Simulation summary

- Hg2CdZnS4 in I-42m, Zn vacancy: r2SCAN with HSE06 band edges zero phonon line (hole capture at charge +1) 0.78 eV, relaxation energy (hole capture at charge +1) 1.05 eV
- MgBe$_{2}$Se$_{3}$ in Cc, #9: hybrid DFT (HSE06) theoretical least direct gap 3.86 eV, theoretical band gap with spin-orbit coupling 3.43 eV
- MoPd$_{6}$Ga in P4/mmm, #123: DFT (r2SCAN) log moment slope with log volume 1.92, hydrostatic bulk modulus 193 GPa
- Ca3Pt2Zn3 in Pnma: DFT (r2SCAN) nearest neighbours (Pt–Zn) 2.53 Å, nearest neighbours (Ca–Zn) 2.96 Å, nearest neighbours (Ca–Pt) 3.02 Å
- VMn$_{6}$Ga$_{3}$ in P2$_{1}$/m, #11: DFT (r2SCAN) volume 14.4 Å³ per atom
- Cs$_{2}$Ag$_{2}$ZrSe$_{4}$ in C222, #21: r2SCAN + spin-orbit coupling r2SCAN gap with the coupling 2.24 eV
- BiBr$_{3}$ in P2$_{1}$/c, #14, under uniaxial strain of -1% in the [010] direction: PBE0@PBE theoretical band gap 4.13 eV
- anti-ReO3-type Na$_{3}$N: r2SCAN+rVV10 interband ε2 (3 eV) 5.8, interband ε2 (5 eV) 1.2
- MnFeCoAl in F$\bar{4}$3m, #216: DFT (r2SCAN) electrons per atom (filled shells, Al 3p) 2.7, band centre from the Fermi level (filled shells, Al 3p) -3.74 eV
- K$_{2}$NiAs$_{2}$ in Cmcm, #63: r2SCAN+rVV10 distance to the next valence band 0.61 eV
- cubic ScPd$_{3}$(100) on top of body-centered cubic Mo(110), lattice match 3: r2SCAN+rVV10 work of separation 4.16 J/m², shortest distance across 2.50 Å, contact potential 0.132 eV
- Sr$_{2}$Ru$_{3}$O$_{10}$ in C2, #5: DFT (r2SCAN) volume 13.3 Å³ per atom
- Na$_{3}$SmBr$_{6}$ in R$\bar{3}$, #148, mobile electrons: hybrid DFT (HSE06) Seebeck coefficient at 300 K (doping 1e+18 per cm³) -733 μV/K, Seebeck coefficient at 300 K (doping 1e+19 per cm³) -535 μV/K, Seebeck coefficient at 300 K (doping 1e+20 per cm³) -337 μV/K, Seebeck coefficient at 300 K (doping 1e+21 per cm³) -142 μV/K
- Be2Si2AsP3 in C2, C on P's site, site 2b at 0 0.23 0.5: hybrid DFT (HSE06) transition level above valence band (0/-1) 0.06 eV, transition level below conduction band (0/-1) 1.62 eV
- Pd$_{3}$Se(100) surface in I$\bar{4}$, #82, slab thickness = 12.6 Å: DFT-PBEsol (remark: doubtful: the cells may differ in a second way, such as a distortion that only some of them made, so their differences needn't come from the stated change) surface energy 0.89 J/m²
- In$_{3}$AlP$_{4}$ in P$\bar{4}$3m, #215: r2SCAN with HSE06 band edges p type limit above valence band -0.16 eV, n type limit below conduction band -0.46 eV